Simulation summary

HSE06+D3 gives ReWTaSe6 in P1 an enthalpy of formation of -0.75 eV/atom.
r2SCAN gives Ir2MnHf3 in Cmmm an avg. Bader vol. (Hf) of 12.8 Å^3, an avg. Bader vol. (Mn) of 16.0 Å^3 and an avg. Bader vol. (Ir) of 23.0 Å^3.
r2SCAN gives In3YLa2 in P4/mmm an elastic modulus c11 of 65.9 GPa, an elastic modulus c12 of 48.6 GPa, an elastic modulus c13 of 46.7 GPa, an elastic modulus c33 of 71.7 GPa, an elastic modulus c44 of 41.9 GPa and an elastic modulus c66 of 43.7 GPa.
r2SCAN predicts that Pt3Pd4Ni2 in C2/m has an absolute value of the spin moment μ_S at the Ni site (SOC included) of 1.13 μB, an absolute value of the spin moment μ_S at the Pd site (SOC included) of 0.22 μB, an absolute value of the spin moment μ_S at the Pt site (SOC included) of 0.30 μB and a total m_s (with SOC) of 3.80 μB per formula unit.
r2SCAN gives ScPdAgAu in I-4m2 a reflectance dip wavelength of 550 nm and a reflectivity at the dip wavelength of 47 %.
r2SCAN + SOC predicts that Ti3O3N2 in Cmcm has an intrinsic thermopower at 900 K of -57 μV/K.
r2SCAN predicts that the Sr3RuC3N3(10-10) surface in P6_3/m (top layer N, then Sr) has a γ_surf of 0.56 J/m².
r2SCAN with HSE06 band edges gives Al_Mg in HT-clinoenstatite magnesium metasilicate (crystallographic site 4e, x/a = 0, y/b = 0.1, z/c = 0.25) a (+1/−1) defect level above the top of the valence band of 5.75 eV and a (+1/−1) defect level below the bottom of the conduction band of 0.83 eV.
r2SCAN+rVV10 predicts that the (10-1) surface of Pt7Cu5 in C2/m has a γ_surf of 2.06 J/m².
r2SCAN gives NpHgLiO5 in C2/c a cell volume per atom of 14.8 Å^3/atom.
r2SCAN+rVV10 shifted to the HSE06 gap gives TiSc2K3Te6 in C2/m a calculated absorption onset relative to the band gap of 0.28 eV, an E_onset (direct absorption, α = 10/μm) of 2.44 eV, an α_dir(589 nm) of 5.1 per μm and a η_max of an ideal 0.5 μm thick solar cell (direct transitions only) of 22.1 %.
r2SCAN with independent particles and G0W0's gap gives SnAg2Te2Se in Cmc2_1 (gap: G0W0, wavelength: 248, thickness: 500) a polarization anisotropy of the absorption onset of 0.22 eV, an α(248 nm) of 79.66 per μm, a photovoltaic efficiency limit for an absorber thickness of 500 nm of 7.9 % and a high-frequency dielectric constant ε_∞ in the independent-particle approximation of 12.20.